Calculations on monoclinic La₄RhO₇ (#12) with r2SCAN+D3(BJ)-ATM yield a density of states within about 0.4 eV of the Fermi level of 0.290 states/eV per atom.